Simulation summary

Zr2Si (I4/mcm)
functional: DFT-r2SCAN
mean interband ε2 from 800 to 2500 nm: 32

BaPtBiAs (Cmcm)
functional: r2SCAN+rVV10
mean interband ε2 from 800 to 2500 nm: 28

Pd2NiTa (Pmmn)
functional: DFT-r2SCAN
mean interband ε2 from 800 to 2500 nm: 26

Rh6LaGeSi3 (P-6m2)
functional: DFT-r2SCAN
mean interband ε2 from 800 to 2500 nm: 29

Al16Co3Sc4 (P4/mmm)
functional: DFT-r2SCAN
mean interband ε2 from 800 to 2500 nm: 36

Sn4Al3MgBa2 (P-4m2)
functional: DFT-r2SCAN
mean interband ε2 from 800 to 2500 nm: 17

In3WHf4 (P4/mmm)
functional: DFT-r2SCAN
mean interband ε2 from 800 to 2500 nm: 30

InPd2Se3 (P-3m1)
functional: DFT-r2SCAN
mean interband ε2 from 800 to 2500 nm: 34

IrMg2Si2 (C2/m)
functional: DFT-r2SCAN
mean interband ε2 from 800 to 2500 nm: 25

AlAuNiZr (P-6m2)
functional: DFT-r2SCAN
mean interband ε2 from 800 to 2500 nm: 23

TiZn6 (R-3m)
functional: DFT-r2SCAN
mean interband ε2 from 800 to 2500 nm: 27

Hf2Pd3Au3 (R32)
functional: DFT-r2SCAN
mean interband ε2 from 800 to 2500 nm: 7.0

Sc8Ge3SiTe4 (R-3m)
functional: DFT-r2SCAN
mean interband ε2 from 800 to 2500 nm: 14

SnAu4Cu4 (I4/m)
functional: DFT-r2SCAN
mean interband ε2 from 800 to 2500 nm: 46

Ir3NiSc2 (R-3m)
functional: DFT-r2SCAN
mean interband ε2 from 800 to 2500 nm: 56

In3PtY3Ge2 (P-62m)
functional: DFT-r2SCAN
mean interband ε2 from 800 to 2500 nm: 17

AlZn3Hf2 (Fmmm)
functional: DFT-r2SCAN
mean interband ε2 from 800 to 2500 nm: 24

CrMn2SbN (P4/mmm)
functional: DFT-r2SCAN
mean interband ε2 from 800 to 2500 nm: 22

SrAg6Si2 (P4/mmm)
functional: DFT-r2SCAN
mean interband ε2 from 800 to 2500 nm: 26

Pd8In2As (P4/mmm)
functional: DFT-r2SCAN
mean interband ε2 from 800 to 2500 nm: 42

Sn2Mg5Ba (Immm)
functional: DFT-r2SCAN
mean interband ε2 from 800 to 2500 nm: 24

GaCu3Te4 (R3m)
functional: r2SCAN+rVV10
mean interband ε2 from 800 to 2500 nm: 11

Y3CBi (Cmmm)
functional: DFT-r2SCAN
mean interband ε2 from 800 to 2500 nm: 17

Zn3Rh2Ti2 (C2/m)
functional: DFT-r2SCAN
mean interband ε2 from 800 to 2500 nm: 33

SnNiSc (P-62m)
functional: DFT-r2SCAN
mean interband ε2 from 800 to 2500 nm: 22

La2IrS (R-3m)
functional: r2SCAN+rVV10
mean interband ε2 from 800 to 2500 nm: 6.4

Ni2Ge3 (Pnma)
functional: DFT-r2SCAN
mean interband ε2 from 800 to 2500 nm: 45

Sn2PtLa2 (C2/m)
functional: DFT-r2SCAN
mean interband ε2 from 800 to 2500 nm: 24

Cu4Pd7Ti (P-3m1)
functional: DFT-r2SCAN
mean interband ε2 from 800 to 2500 nm: 47

FeScPH (P4/nmm)
functional: DFT-r2SCAN
mean interband ε2 from 800 to 2500 nm: 30

SmRh3Si2 (P6/mmm)
functional: DFT-r2SCAN
mean interband ε2 from 800 to 2500 nm: 29

α-Pd3Mg
functional: DFT-r2SCAN
mean interband ε2 from 800 to 2500 nm: 42